{"formula": "BaRh2P4O14", "sg": "No. 2", "xc": "DFT (r2SCAN)", "αe": 4.49, "binding energy of the electron polaron [meV]": 267, "hole polaron coupling constant (Froehlich alpha)": 5.96, "average energy of the polar longitudinal-optic modes [meV]": 56}
{"formula": "GaCuTeS", "sg": "No. 9", "xc": "DFT (r2SCAN)", "αe": 0.152, "binding energy of the electron polaron [meV]": 5.0, "conduction-band polaron mass [m₀]": 0.13, "hole polaron coupling constant (Froehlich alpha)": 0.283, "E_bind of the hole polaron [meV]": 9.5, "average energy of the polar longitudinal-optic modes [meV]": 33}
{"formula": "tetragonal ZrOS", "sg": "P4/nmm", "xc": "DFT (r2SCAN)", "αe": 0.661, "binding energy of the electron polaron [meV]": 38, "conduction-band polaron mass [m₀]": 0.49, "hole polaron coupling constant (Froehlich alpha)": 0.781, "E_bind of the hole polaron [meV]": 45, "h⁺ polaron eff. mass [m₀]": 0.69}
{"formula": "In7AlP8", "sg": "F-43m", "xc": "r²SCAN+rVV10 and r²SCAN", "αe": 0.146, "binding energy of the electron polaron [meV]": 6.3, "conduction-band polaron mass [m₀]": 0.11, "hole polaron coupling constant (Froehlich alpha)": 0.335, "E_bind of the hole polaron [meV]": 15, "h⁺ polaron eff. mass [m₀]": 0.61}
{"formula": "Ga2La4O9 cuspidine", "xc": "DFT (r2SCAN)", "αe": 2.41, "binding energy of the electron polaron [meV]": 142, "conduction-band polaron mass [m₀]": 0.89, "average energy of the polar longitudinal-optic modes [meV]": 57}
{"formula": "lanthanum lutetium oxide", "sg": "No. 148", "xc": "DFT (r2SCAN)", "αe": 2.21, "binding energy of the electron polaron [meV]": 152, "conduction-band polaron mass [m₀]": 1.0, "hole polaron coupling constant (Froehlich alpha)": 3.84, "E_bind of the hole polaron [meV]": 269, "average energy of the polar longitudinal-optic modes [meV]": 67}
{"formula": "ErKP2S7", "sg": "No. 14", "xc": "DFT (r2SCAN)", "αe": 4.11, "binding energy of the electron polaron [meV]": 105, "conduction-band polaron mass [m₀]": 7.3, "hole polaron coupling constant (Froehlich alpha)": 4.77, "E_bind of the hole polaron [meV]": 124, "average energy of the polar longitudinal-optic modes [meV]": 24}
{"formula": "scandium selenite", "sg": "No. 176", "xc": "DFT (r2SCAN)", "αe": 3.04, "binding energy of the electron polaron [meV]": 225, "conduction-band polaron mass [m₀]": 2.6, "hole polaron coupling constant (Froehlich alpha)": 6.81, "average energy of the polar longitudinal-optic modes [meV]": 71}
{"formula": "KF·2H2O", "sg": "No. 26", "xc": "r²SCAN+rVV10 and r²SCAN", "αe": 3.82, "binding energy of the electron polaron [meV]": 193, "conduction-band polaron mass [m₀]": 1.3, "hole polaron coupling constant (Froehlich alpha)": 12.8, "average energy of the polar longitudinal-optic modes [meV]": 48}
{"formula": "In2SnTeO8", "sg": "Cmmm", "xc": "DFT (r2SCAN)", "αe": 1.12, "binding energy of the electron polaron [meV]": 72, "conduction-band polaron mass [m₀]": 0.28, "hole polaron coupling constant (Froehlich alpha)": 3.06, "E_bind of the hole polaron [meV]": 200, "h⁺ polaron eff. mass [m₀]": 3.2}
{"formula": "ZnCaO2", "sg": "No. 33", "xc": "DFT (r2SCAN)", "αe": 1.49, "binding energy of the electron polaron [meV]": 101, "conduction-band polaron mass [m₀]": 0.50, "hole polaron coupling constant (Froehlich alpha)": 5.09, "E_bind of the hole polaron [meV]": 367, "average energy of the polar longitudinal-optic modes [meV]": 67}
{"formula": "KHoBeF6", "sg": "P21/m", "xc": "DFT (r2SCAN)", "αe": 4.73, "binding energy of the electron polaron [meV]": 235, "conduction-band polaron mass [m₀]": 2.2, "hole polaron coupling constant (Froehlich alpha)": 14.5, "average energy of the polar longitudinal-optic modes [meV]": 46}
{"formula": "Li2B2O8H4", "sg": "No. 14", "xc": "r²SCAN+rVV10 and r²SCAN", "αe": 3.11, "binding energy of the electron polaron [meV]": 278, "conduction-band polaron mass [m₀]": 2.8, "average energy of the polar longitudinal-optic modes [meV]": 85}
{"formula": "Sr2P2S6", "sg": "No. 14", "xc": "DFT (r2SCAN)", "αe": 3.42, "binding energy of the electron polaron [meV]": 94, "average energy of the polar longitudinal-optic modes [meV]": 26}
{"formula": "ordered In0.875Al0.125Sb", "sg": "No. 216", "xc": "r²SCAN+rVV10 and r²SCAN", "αe": 0.031, "binding energy of the electron polaron [meV]": 0.72, "conduction-band polaron mass [m₀]": 0.024, "hole polaron coupling constant (Froehlich alpha)": 0.119, "E_bind of the hole polaron [meV]": 2.8}
{"formula": "CaB3O7H3", "sg": "No. 14", "xc": "DFT (r2SCAN)", "αe": 2.43, "binding energy of the electron polaron [meV]": 200, "conduction-band polaron mass [m₀]": 1.0, "average energy of the polar longitudinal-optic modes [meV]": 79}
{"formula": "BiCaO2Cl", "sg": "No. 11", "xc": "DFT (r2SCAN)", "αe": 3.30, "binding energy of the electron polaron [meV]": 150, "conduction-band polaron mass [m₀]": 2.0, "hole polaron coupling constant (Froehlich alpha)": 4.33, "E_bind of the hole polaron [meV]": 200, "h⁺ polaron eff. mass [m₀]": 4.8}
{"formula": "NaYPO4F", "sg": "No. 12", "xc": "DFT (r2SCAN)", "αe": 3.01, "binding energy of the electron polaron [meV]": 184, "conduction-band polaron mass [m₀]": 0.98, "hole polaron coupling constant (Froehlich alpha)": 10.4, "average energy of the polar longitudinal-optic modes [meV]": 58}
{"formula": "trigonal lithium hexafluorozirconate", "xc": "DFT (r2SCAN)", "αe": 12.7, "average energy of the polar longitudinal-optic modes [meV]": 67}
{"formula": "TiBiSbO6", "sg": "No. 149", "xc": "DFT (r2SCAN)", "αe": 3.15, "binding energy of the electron polaron [meV]": 170, "conduction-band polaron mass [m₀]": 2.0, "hole polaron coupling constant (Froehlich alpha)": 2.49, "E_bind of the hole polaron [meV]": 133, "h⁺ polaron eff. mass [m₀]": 1.1}
{"formula": "IrMnTiGe", "sg": "No. 216", "xc": "DFT (r2SCAN)", "αe": 0.260, "binding energy of the electron polaron [meV]": 11, "conduction-band polaron mass [m₀]": 0.58, "hole polaron coupling constant (Froehlich alpha)": 0.211, "E_bind of the hole polaron [meV]": 8.7, "h⁺ polaron eff. mass [m₀]": 0.41}
{"formula": "RuMnTiSb", "sg": "No. 216", "xc": "DFT (r2SCAN)", "αe": 0.281, "binding energy of the electron polaron [meV]": 12, "conduction-band polaron mass [m₀]": 0.61, "hole polaron coupling constant (Froehlich alpha)": 0.233, "E_bind of the hole polaron [meV]": 9.7, "h⁺ polaron eff. mass [m₀]": 0.44}
{"formula": "Ba2YScO5", "sg": "Cmc21", "xc": "DFT (r2SCAN)", "αe": 2.71, "binding energy of the electron polaron [meV]": 165, "conduction-band polaron mass [m₀]": 1.3, "hole polaron coupling constant (Froehlich alpha)": 7.03, "average energy of the polar longitudinal-optic modes [meV]": 58}
{"formula": "Ti2CaO5", "sg": "No. 55", "xc": "DFT (r2SCAN)", "αe": 3.83, "binding energy of the electron polaron [meV]": 337, "average energy of the polar longitudinal-optic modes [meV]": 83}